Computed values

[r2SCAN meta-GGA] V3Te (Pm-3n): S_vib(50 K) = 5.2 J/(mol K), S_vib(100 K) = 24.8 J/(mol K), S_vib(200 K) = 70.4 J/(mol K), S_vib(298 K) = 104.8 J/(mol K), S_vib(600 K) = 170.8 J/(mol K), S_vib(1000 K) = 220.8 J/(mol K)
[r2SCAN meta-GGA] PtAu2Al6 (Immm): E above hull = 0.0 meV per atom, cohesion energy = 4.44 eV/atom, electronic DOS g(E_F) = 0.32 per eV per atom, bare linear specific-heat coefficient γ_b = 6.84 mJ/(mol K²), density ρ = 7.78 g cm⁻³, SOC-corrected formation energy = -0.691 eV/atom
[r2SCAN meta-GGA] BaZnSi3O8 (P-1): heat capacity C_v at 50 K = 46 J/(mol K), heat capacity C_v at 100 K = 98 J/(mol K), heat capacity C_v at 200 K = 170 J/(mol K), heat capacity C_v at 298 K = 216 J/(mol K), heat capacity C_v at 600 K = 282 J/(mol K), heat capacity C_v at 1000 K = 307 J/(mol K)
[r2SCAN meta-GGA] Ca2PtGa7 (P-4m2): E above hull = 39 meV per atom, cohesion energy = 3.52 eV/atom, electronic DOS g(E_F) = 0.29 per eV per atom, bare linear specific-heat coefficient γ_b = 6.8 mJ/(mol K²), density ρ = 6.59 g cm⁻³, SOC-corrected formation energy = -0.542 eV/atom